Computed values

[anisotropic Eliashberg theory in PBEsol] trigonal Li3Pd2CuH9 in P-3m1: superconducting critical temperature Tc (anisotropic Migdal–Eliashberg) = 10.0 K